Simulation summary

| compound | symmetry | system | theory | remark | result |
|---|---|---|---|---|---|
| Be₂Zn₂S₃Se | Pm | - | AM05 | - | orientationally averaged effective hole mass (harmonic average) 0.492 m₀ |
| SrPtH₄ | Immm | [001]–[100] shear strain: +1.12% | revTPSS | - | orientationally averaged effective hole mass (harmonic average) 0.480 m₀; elastic strain energy 0.062 meV atom⁻¹; shear stress 0.158 GPa |
| Li₂ScGaSe₄ | I4̄ | - | AM05 | doubtful | orientationally averaged effective hole mass (harmonic average) 1.308 m₀ |
| Ba2SrNiO4 | C2/c | - | PBEsol | doubtful | orientationally averaged effective hole mass (harmonic average) 3.941 m₀ |
| RbY₂AgS₄ | P6̄m2 | - | PBEsol | - | orientationally averaged effective hole mass (harmonic average) 1.479 m₀ |
| In₄Te₃S | Pm | - | r²SCAN | doubtful: it relaxed to a cell whose proportions differ from the given one's by over 8% | orientationally averaged effective hole mass (harmonic average) 0.762 m₀; Voigt–Reuss–Hill shear modulus 15.09 GPa; modulus of elasticity (Hill average) 36.46 GPa; highest Gamma-point phonon wavenumber of the calculated cell 283.3 1/cm; alloy formation enthalpy from the Pnnm parent compounds InS and InTe 5.987 meV atom⁻¹; VRH Poisson's ratio 0.208 |
| Rb2CaPbBr6 | Fm-3m | - | vdW-DF-cx | - | orientationally averaged effective hole mass (harmonic average) 1.155 m₀ |
| GeCl3F3Si | C2/m | - | LDA | doubtful | orientationally averaged effective hole mass (harmonic average) 1.849 m₀ |